Crystal, Symmetry, System, Theory, Remark, Result
SnSbBS4, #4, -, r2SCAN+rVV10 and r2SCAN, signs depend on the cell's orientation, piezoelectric coefficient e34 -0.02 C m⁻²; piezoelectric coefficient e36 0.00 C m⁻²
Sr4Cu3Mn2O4S4, Ibam, -, DFT-r2SCAN, -, calculated E_gap 0.00 eV
Ruddlesden-Popper dibarium stannate, -, +2% uniaxial deformation along [110], DFT (LDA), -, hole effective mass (harmonic mean over directions) 1.682 m₀; strain energy 2.980 meV per atom; tension-positive uniaxial stress 3.120 GPa; median optical excitation energy 7.973 eV
CoAu2Ni2, #107, -, EAM (force field), -, elastic tensor component C44 74.68 GPa; νH 0.386; longitudinal wave speed cL in a polycrystal 3.723 km s⁻¹; polycrystalline transverse sound velocity 1.603 km s⁻¹; ΘD (elastic) 226.8 K
TiFe3Rh4, #123, -, DFT-r2SCAN, -, volume-normalised absorption cross-section of a small spherical particle in water over 400–700 nm 8.1 μm²/μm³; volume-normalised absorption cross-section of a small spherical particle in water over 700–1350 nm 3.2 μm²/μm³
C10H13NO4, #2, -, r2SCAN+rVV10 shifted to the HSE06 gap, -, RI at 589 nm (vibration direction 45° from a) 1.53; refractive index at 589 nm in another direction 45° from the a axis 1.76; principal index of refraction at λ = 589 nm with vibration direction 32° from c 1.83
Sr2Ca6IrPt, Fm-3m, -, DFT-r2SCAN, -, electronic density of states N(EF) with SO coupling 0.69 per eV per atom
RbKH2Br4, #97, -, DFT-r2SCAN, -, r2SCAN band gap without spin-orbit coupling 5.29 eV
Sn5S2SeTe2, #12, -, PET-OMat-S (machine-learned potential), -, E_form -0.35 eV/atom
SiI2, R-3m, -, r2SCAN+D4, -, E_form -0.03 eV/atom
TbAgGa2 (112) surface, #63, -, DFT-r2SCAN, -, WF 3.94 eV
TaNb3Ni2, #42, -, DFT-r2SCAN, -, net spin moment 0.00 μB per atom
Pd4Cu3Ag, #123, -, DFT-r2SCAN, -, Im ε_inter at ħω = 0.5 eV 27; Im ε_inter at ħω = 0.75 eV 24; Im ε_inter at ħω = 1 eV 28; Im ε_inter at ħω = 1.25 eV 26; Im ε_inter at ħω = 1.5 eV 23; Im ε_inter at ħω = 2 eV 17
Ba2YAg5S6, #12, n-type conduction, r2SCAN+SOC, -, maximum S²σ/τ at room temperature 3.9 ×10¹⁰ W/(m K² s); maximum S²σ/τ at 600 K 11 ×10¹⁰ W/(m K² s); maximum S²σ/τ at 900 K 17 ×10¹⁰ W/(m K² s)
MgPd5Zn4, #123, -, DFT-r2SCAN, -, ρλ figure of merit along the worst transport axis 13.4 ×10⁻¹⁶ Ω m²
FeNi2Co9N3, #164, -, DFT-r2SCAN, -, DOS within ~0.4 eV of EF 0.879 states/eV per atom; spin polarisation of the electronic states near the Fermi level -79.59 %; maximum spin magnetic moment on a single atom 3.209 μ_B
C5H11Cl3GaN, #2, -, r2SCAN+rVV10 shifted to the HSE06 gap, -, direct optical absorption onset E_onset at 1 μm⁻¹ 6.87 eV; calculated onset energy in excess of the band gap Eg 0.20 eV; direct optical absorption onset E_onset at 10 μm⁻¹ 7.05 eV; direct contribution to the absorption coefficient at 589 nm 0.00 per μm; η_max of an ideal 0.5 μm thick solar cell (direct transitions only) 0.0 %
Mg6PdAg3, #11, -, DFT-r2SCAN, -, Fermi-level density of states 0.28 per eV per atom
HgGeTeO6, P312, -, DFT-r2SCAN, -, ⟨q_Bader⟩(Hg) 1.27 e; ⟨q_Bader⟩(Ge) 2.54 e; ⟨q_Bader⟩(Te) 3.41 e; ⟨q_Bader⟩(O) -1.20 e
InTiN2, #143, -, DFT-r2SCAN, -, E_form -0.94 eV/atom
C32H30Cl2N6Pd, C2, -, r2SCAN+rVV10, -, DOS effective mass md* of the conduction band 6.8 m₀; effective conduction band density of states (300 K) 4.5e+20 cm^-3; energy separation to the next conduction band 0.00 eV; density-of-states mass md* for holes 22 m₀; valence-band effective DOS at room temperature 2.6e+21 cm^-3; energy offset between the first and second valence bands 0.10 eV
CeBiTe, #129, -4.5% (100) biaxial strain, BEEF-vdW, -, DOS within ~0.2 eV of EF 2.028 states/eV per atom; spin polarisation of the electronic states near the Fermi level 84.82 %; maximum spin magnetic moment on a single atom 0.791 μ_B
Sr3Sc2O5Br2, #139, -, r2SCAN+rVV10, -, second-order elastic constant C11 163 GPa; second-order elastic constant C12 86.5 GPa; second-order elastic constant C13 32.2 GPa; second-order elastic constant C33 59.3 GPa; second-order elastic constant C44 38.2 GPa; second-order elastic constant C66 80.5 GPa
TlYbBr3, Pm-3m, -, DFT-r2SCAN, doubtful: two programs disagree under PBEsol; 4f levels left out, calculated E_gap 3.76 eV